r²SCAN predicts that Th₄Co₂Si₅ in No. 65 has a volume per atom of 21.1 Å³ per atom.
r²SCAN predicts that In₆S₇(1 0 -2) surface in No. 11 (terminated by In over 2 S) has a specific surface energy of 0.27 J m⁻².
r²SCAN gives TaTi₂N₃ in No. 157 a volume per atom of 12.4 Å³ per atom.
r²SCAN gives La2PtCu4Ga3 in P-4m2 an EFG tensor eigenvalue Vzz for La of -2.83 ×10²¹ V/m², a magnitude of the La quadrupole coupling constant of 14.1 MHz and a max. NQR freq. (La) of 3.02 MHz.